DFT results

crystal, symmetry, theory, mean distance from the Rb site to its 6 nearest neighbours [Å]
RbC2O2, "C2/m, monoclinic", PBEsol, 2.915